Computed values

Cs₄CdU₃O₁₂ (space group Im3̄m, No. 229)
functional: r²SCAN shifted to the HSE06 gap
threshold energy for direct absorption of 10 per micrometer: 4.12 eV
direct contribution to the absorption coefficient at 589 nm: 0.00 per μm
limiting efficiency of a 0.5-micrometre-thick solar cell based on the direct absorption spectrum: 0.3 %

Fr₂NaScBr₆ (space group Fm3̄m, No. 225)
functional: r²SCAN+rVV10 shifted to the HSE06 gap
threshold energy for direct absorption of 10 per micrometer: 4.86 eV
direct contribution to the absorption coefficient at 589 nm: 0.00 per μm
limiting efficiency of a 0.5-micrometre-thick solar cell based on the direct absorption spectrum: 0.0 %

Mg₂GeO₄ (space group Fd3̄m, No. 227)
functional: r²SCAN shifted to the HSE06 gap
threshold energy for direct absorption of 10 per micrometer: 6.06 eV
direct contribution to the absorption coefficient at 589 nm: 0.00 per μm
limiting efficiency of a 0.5-micrometre-thick solar cell based on the direct absorption spectrum: 0.0 %

BaGeF₆ (space group Fm3̄m, No. 225)
functional: r²SCAN shifted to the HSE06 gap
threshold energy for direct absorption of 10 per micrometer: 9.76 eV
direct contribution to the absorption coefficient at 589 nm: 0.00 per μm
limiting efficiency of a 0.5-micrometre-thick solar cell based on the direct absorption spectrum: 0.0 %

C12H11Br2NO2 (space group P-1)
functional: r²SCAN+rVV10 shifted to the HSE06 gap
threshold energy for direct absorption of 10 per micrometer: 3.16 eV
direct contribution to the absorption coefficient at 589 nm: 0.00 per μm
limiting efficiency of a 0.5-micrometre-thick solar cell based on the direct absorption spectrum: 4.3 %

K₄Al₃Si₃O₁₂Cl sodalite
functional: r²SCAN shifted to the HSE06 gap
threshold energy for direct absorption of 10 per micrometer: 7.95 eV
direct contribution to the absorption coefficient at 589 nm: 0.00 per μm
limiting efficiency of a 0.5-micrometre-thick solar cell based on the direct absorption spectrum: 0.0 %

RbAgOsBr₆ (space group C2, No. 5)
functional: r²SCAN+rVV10 shifted to the HSE06 gap
threshold energy for direct absorption of 10 per micrometer: 1.97 eV
limiting efficiency of a 0.5-micrometre-thick solar cell based on the direct absorption spectrum: 30.0 %

K₃BiS₃ (space group P2₁3, No. 198)
functional: r²SCAN shifted to the HSE06 gap with spin–orbit coupling
threshold energy for direct absorption of 10 per micrometer: 3.10 eV
direct contribution to the absorption coefficient at 589 nm: 0.00 per μm
limiting efficiency of a 0.5-micrometre-thick solar cell based on the direct absorption spectrum: 4.1 %

Fr₂AgGaF₆ (space group Fm3̄m, No. 225)
functional: r²SCAN shifted to the HSE06 gap
threshold energy for direct absorption of 10 per micrometer: 7.71 eV
direct contribution to the absorption coefficient at 589 nm: 0.00 per μm
limiting efficiency of a 0.5-micrometre-thick solar cell based on the direct absorption spectrum: 0.0 %

Rb2MgGeBr6 (space group Fm-3m)
functional: r²SCAN+rVV10 shifted to the HSE06 gap
threshold energy for direct absorption of 10 per micrometer: 3.68 eV
direct contribution to the absorption coefficient at 589 nm: 0.00 per μm
limiting efficiency of a 0.5-micrometre-thick solar cell based on the direct absorption spectrum: 0.8 %

K2CaVF6 (space group Fm-3m)
functional: r²SCAN+U shifted to the HSE06 gap
threshold energy for direct absorption of 10 per micrometer: 5.93 eV
direct contribution to the absorption coefficient at 589 nm: 0.00 per μm
limiting efficiency of a 0.5-micrometre-thick solar cell based on the direct absorption spectrum: 0.0 %

NaRa₂PuO₆ (space group Fm3̄m, No. 225)
functional: r²SCAN shifted to the HSE06 gap
threshold energy for direct absorption of 10 per micrometer: 3.58 eV
direct contribution to the absorption coefficient at 589 nm: 0.00 per μm
limiting efficiency of a 0.5-micrometre-thick solar cell based on the direct absorption spectrum: 1.3 %